HSE06 hybrid DFT run on corundum (Al2O3), H_i-V_O complex finished: (−/3−) thermodynamic transition level above the valence band edge = 7.80 eV, (−/3−) thermodynamic transition level below the conduction band edge = 0.30 eV
r²SCAN with HSE06 band edges run on Ag2P3 [C2/m], C on P's site, site 4i at 0.32 0 0.03 finished: (0/−) thermodynamic transition level above the valence band edge = 0.25 eV, (0/−) thermodynamic transition level below the conduction band edge = 0.77 eV
DD-RSH-CAM run on TiSnO3 [P21/m], Nb on Ti's site finished: (+/0) thermodynamic transition level above the valence band edge = 2.35 eV, (+/0) thermodynamic transition level below the conduction band edge = 1.36 eV
HSE06 hybrid DFT run on epsilon-Ag2V4O11, C_O, crystallographic site 4i, (x, y, z) = (0.32, 0, 0.36) finished: (4+/3+) thermodynamic transition level above the valence band edge = 0.89 eV, (4+/3+) thermodynamic transition level below the conduction band edge = 1.01 eV
r²SCAN with HSE06 band edges run on monoclinic YScO2Se [P21/m], Mg_Sc (remark: further charges may be stable) finished: (0/−) thermodynamic transition level above the valence band edge = 0.38 eV, (0/−) thermodynamic transition level below the conduction band edge = 2.86 eV
HSE06 hybrid DFT run on monoclinic Zn3TeS2 [Cc], F_Te finished: (+/−) thermodynamic transition level above the valence band edge = 1.95 eV, (+/−) thermodynamic transition level below the conduction band edge = 0.63 eV
r2SCAN meta-GGA run on HfZrO4 [Pc], V_Hf, atomically ordered alloy (remark: v_Hf can rearrange into a lower defect) finished: (2−/4−) thermodynamic transition level above the valence band edge = 1.07 eV
HSE06 hybrid DFT run on Li8Nb2O9 [P-1], interstitial H finished: (+/−) thermodynamic transition level above the valence band edge = 3.52 eV, (+/−) thermodynamic transition level below the conduction band edge = 1.42 eV
HSE06 hybrid DFT run on monoclinic HfMo2O8 [C2/c], V_O, on the 8f position with (x, y, z) = (0.13, 0.46, 0.66) (remark: further charges may be stable) finished: (2+/+) thermodynamic transition level above the valence band edge = 2.47 eV, (2+/+) thermodynamic transition level below the conduction band edge = 1.90 eV
HSE06 hybrid DFT run on hexagonal La2O3 [P-3m1], N_O-Ge_La complex (remark: Ge_La–N_O(+6) may not be converged; Ge_La–N_O(+5) may not be converged) finished: (6+/5+) thermodynamic transition level above the valence band edge = 1.32 eV, (6+/5+) thermodynamic transition level below the conduction band edge = 3.99 eV
r²SCAN with HSE06 band edges run on tetragonal AgZnVO4 [I-4], Co_Zn (remark: further charges may be stable) finished: (2+/+) thermodynamic transition level above the valence band edge = 0.26 eV, (2+/+) thermodynamic transition level below the conduction band edge = 3.50 eV, (+/0) thermodynamic transition level above the valence band edge = 1.26 eV, (+/0) thermodynamic transition level below the conduction band edge = 2.50 eV
r²SCAN+rVV10 with HSE06 band edges run on cubic In3AlAs4 [P-43m], O_As (remark: further charges may be stable) finished: (+/−) thermodynamic transition level above the valence band edge = 0.75 eV, (+/−) thermodynamic transition level below the conduction band edge = 0.28 eV
r²SCAN with HSE06 band edges run on tetragonal AgCd2GaS4 [I-42m], V_Ga (remark: further charges may be stable) finished: (0/−) thermodynamic transition level above the valence band edge = 1.05 eV, (0/−) thermodynamic transition level below the conduction band edge = 1.05 eV, (−/2−) thermodynamic transition level above the valence band edge = 1.72 eV, (−/2−) thermodynamic transition level below the conduction band edge = 0.38 eV, (2−/3−) thermodynamic transition level above the valence band edge = 1.74 eV, (2−/3−) thermodynamic transition level below the conduction band edge = 0.36 eV
r²SCAN+rVV10 with HSE06 band edges run on monoclinic YBiSe3 [P21/m], V_Y (remark: further charges may be stable) finished: (+/−) thermodynamic transition level above the valence band edge = 0.52 eV, (+/−) thermodynamic transition level below the conduction band edge = 1.40 eV, (−/3−) thermodynamic transition level above the valence band edge = 0.54 eV, (−/3−) thermodynamic transition level below the conduction band edge = 1.38 eV
HSE06 hybrid DFT run on K2UO4 [I4/mmm], interstitial U (remark: further charges may be stable) finished: (2+/0) thermodynamic transition level above the valence band edge = 2.30 eV, (2+/0) thermodynamic transition level below the conduction band edge = 1.62 eV
HSE06 hybrid DFT run on 2H-MoTe2 [P63/mmc], N on Te's site finished: (0/−) thermodynamic transition level above the valence band edge = 0.55 eV, (0/−) thermodynamic transition level below the conduction band edge = 0.65 eV
HSE06 hybrid DFT run on Cu2ScGaO4 [P-3m1, no. 164], Er replacing Cu (remark: further charges may be stable; 4f levels left out) finished: (2+/+) thermodynamic transition level above the valence band edge = 2.29 eV, (2+/+) thermodynamic transition level below the conduction band edge = 0.23 eV, (+/0) thermodynamic transition level above the valence band edge = 2.46 eV, (+/0) thermodynamic transition level below the conduction band edge = 0.06 eV
HSE06 hybrid DFT run on triclinic CsSbH2Cl8 [P-1], V_H finished: (+/0) thermodynamic transition level above the valence band edge = 1.84 eV, (+/0) thermodynamic transition level below the conduction band edge = 1.56 eV, (0/−) thermodynamic transition level above the valence band edge = 2.29 eV, (0/−) thermodynamic transition level below the conduction band edge = 1.11 eV
r²SCAN+rVV10 with HSE06 band edges run on In4AsP3 [Amm2], interstitial H (remark: further charges may be stable) finished: (+/−) thermodynamic transition level above the valence band edge = 1.08 eV, (+/−) thermodynamic transition level below the conduction band edge = 0.02 eV
r²SCAN with HSE06 band edges run on orthorhombic BaSi2O5 [Pnma], Cl_O, 8d site (0.09, 0.04, 0.76) finished: (+/−) thermodynamic transition level above the valence band edge = 4.87 eV, (+/−) thermodynamic transition level below the conduction band edge = 1.74 eV
r²SCAN+rVV10 with HSE06 band edges run on ZnTe, Te_i finished: (+/0) thermodynamic transition level above the valence band edge = 0.39 eV, (+/0) thermodynamic transition level below the conduction band edge = 1.93 eV
DD-RSH-CAM run on GeS2 [P42/nmc], As on Ge's site finished: (+/0) thermodynamic transition level above the valence band edge = 1.60 eV, (+/0) thermodynamic transition level below the conduction band edge = 1.20 eV, (0/−) thermodynamic transition level above the valence band edge = 1.72 eV, (0/−) thermodynamic transition level below the conduction band edge = 1.09 eV
r2SCAN meta-GGA run on rutile GeO2 [P42/mnm], V_Ge (remark: v_Ge can rearrange into a lower defect) finished: (2−/3−) thermodynamic transition level above the valence band edge = 0.90 eV
HSE06 hybrid DFT run on PtP2O6 [Pmna], Cl on O's site, site 8i at 0.11 0.26 0.83 finished: (+/0) thermodynamic transition level above the valence band edge = 2.38 eV, (+/0) thermodynamic transition level below the conduction band edge = 2.01 eV, (0/−) thermodynamic transition level above the valence band edge = 2.44 eV, (0/−) thermodynamic transition level below the conduction band edge = 1.95 eV
PBE0 run on quartz (SiO2) [P3221], F_i-S_O complex (remark: S_O–F_i(+3) can rearrange into a lower defect; S_O–F_i(+3) may not be converged; the host may rearrange around S_O–F_i(+3)) finished: (3+/+) thermodynamic transition level above the valence band edge = 0.52 eV
HSE06 hybrid DFT run on 3C-SiC [F-43m], La on Si's site finished: (0/−) thermodynamic transition level above the valence band edge = 1.35 eV, (0/−) thermodynamic transition level below the conduction band edge = 0.88 eV
HSE06 hybrid DFT run on 2H-MoS2 [P63/mmc], Al_Mo (remark: further charges may be stable) finished: (0/−) thermodynamic transition level above the valence band edge = 0.39 eV, (0/−) thermodynamic transition level below the conduction band edge = 1.06 eV
r²SCAN with HSE06 band edges run on Li3SmSb2 [P-3m1, no. 164], Mg replacing Sm (remark: 4f levels left out) finished: (0/−) thermodynamic transition level above the valence band edge = 0.00 eV, (0/−) thermodynamic transition level below the conduction band edge = 0.07 eV
r²SCAN+rVV10 with HSE06 band edges run on CuInTe2 [I-42d], Sn on In's site finished: (+/0) thermodynamic transition level above the valence band edge = 0.64 eV, (+/0) thermodynamic transition level below the conduction band edge = 0.38 eV, (0/−) thermodynamic transition level above the valence band edge = 0.98 eV, (0/−) thermodynamic transition level below the conduction band edge = 0.04 eV
r²SCAN with HSE06 band edges run on monoclinic La2ZnTiO6 [P21/c], V_La (remark: further charges may be stable) finished: (2+/+) thermodynamic transition level above the valence band edge = 0.88 eV, (2+/+) thermodynamic transition level below the conduction band edge = 3.81 eV, (+/3−) thermodynamic transition level above the valence band edge = 0.91 eV, (+/3−) thermodynamic transition level below the conduction band edge = 3.78 eV
r²SCAN with HSE06 band edges run on CaMg2N2 [P-3m1], Mg on Ca's site finished: (+/0) thermodynamic transition level above the valence band edge = 0.02 eV, (+/0) thermodynamic transition level below the conduction band edge = 3.24 eV
PBE0 run on wurtzite ZnO [P63mc], interstitial H next to interstitial H finished: (2+/0) thermodynamic transition level above the valence band edge = 2.73 eV